tavorite-type Fe(SO4)(OH) (space group C2/c); r2SCAN+U; net magnetic moment μ 0.0 Bohr magnetons per atom
Rh2Co3Ni (space group C2/m), +2% uniaxial strain along [001], other dimensions held; HSE12s; net magnetic moment μ 1.7 Bohr magnetons per atom
NbNiRuPt (space group Pmmm); r²SCAN; net magnetic moment μ 0.2 Bohr magnetons per atom
Cu2MgO4 (space group Fd-3m); r²SCAN; net magnetic moment μ 0.6 Bohr magnetons per atom
ZnCo(PO4)(OH) (space group P-1); r2SCAN+U; net magnetic moment μ 0.0 Bohr magnetons per atom
V4S9Br4 (space group P4/nmm); r²SCAN; net magnetic moment μ 0.0 Bohr magnetons per atom
YFe2B2 (space group I4/mmm); r²SCAN; net magnetic moment μ 0.6 Bohr magnetons per atom
HfCr3C2N2 (space group R-3m); HSE06 (remark: not the ground state); net magnetic moment μ 1.0 Bohr magnetons per atom